Simulation summary

BaSBr [C2/m] by DFT-PBEsol → softest optical mode frequency at q = 0 (negative if unstable) 20.13 cm⁻¹, average ε_∞ 4.249, static refractive index n(0) averaged over directions 2.061
intermetallic Sc2NiAl [P4/mmm] by DFT-HSE06 → softest optical mode frequency at q = 0 (negative if unstable) 120.7 cm⁻¹
rubidium sodium phosphide Rb2NaP [P63/mmc], +1.5% (0001) biaxial strain by PET-OMAD-S (machine-learned potential) → softest optical mode frequency at q = 0 (negative if unstable) 54.27 cm⁻¹
HfAuZn4 [P6/mmm] by DFT-PBEsol → softest optical mode frequency at q = 0 (negative if unstable) 67.98 cm⁻¹
ordered Ti1.5Hf0.5AlC [P3m1] by DFT-HSE06 → softest optical mode frequency at q = 0 (negative if unstable) 83.61 cm⁻¹
ordered Hg0.2Zn0.8Se0.6Te0.4 [R3m] by Stillinger-Weber (force field) → softest optical mode frequency at q = 0 (negative if unstable) 30.71 cm⁻¹
WPd2In [P4/mmm] by HSE12s+SOC → softest optical mode frequency at q = 0 (negative if unstable) 90.53 cm⁻¹
AlSCl [P21/m] by DFT (LDA) → softest optical mode frequency at q = 0 (negative if unstable) 65.06 cm⁻¹
gadolinium copper oxide GdCuO2 [P63/mmc] by DFT-r2SCAN → softest optical mode frequency at q = 0 (negative if unstable) 29.01 cm⁻¹
intermetallic Cu3CeBi2 [P-3m1] by DFT-PBEsol → softest optical mode frequency at q = 0 (negative if unstable) 39.79 cm⁻¹
cesium magnesium silver telluride CsMgAgTe2 [Cmme] by DFT-r2SCAN → softest optical mode frequency at q = 0 (negative if unstable) -27.49 cm⁻¹, average ε_∞ 4.882, static refractive index n(0) averaged over directions 2.209
calcium lanthanum nickel silicide CaLaNi2Si4 [Amm2], P = 6 GPa by DFT-r2SCAN → softest optical mode frequency at q = 0 (negative if unstable) 123.8 cm⁻¹
La2Al2O2Se3S [Pmc21], at the lattice parameters of La2Ga2O2Se3S by SevenNet-0 (machine-learned potential) → softest optical mode frequency at q = 0 (negative if unstable) 41.91 cm⁻¹
wurtzite InSb [P63mc], +5.4% shear strain between [1-100] and [0001] by DFT-r2SCAN → softest optical mode frequency at q = 0 (negative if unstable) 31.14 cm⁻¹
intermetallic ZrRhNiCu [Pmmm] by DFT-PBEsol → softest optical mode frequency at q = 0 (negative if unstable) 154.1 cm⁻¹
strontium aluminum oxide SrAl2O4 [Pnma] by DFT-r2SCAN → softest optical mode frequency at q = 0 (negative if unstable) 101.9 cm⁻¹, average ε_∞ 3.407, static refractive index n(0) averaged over directions 1.846 [lab value: SrAl2O4 (P21): refractive index 1.649 (at 589 nm, least principal value)]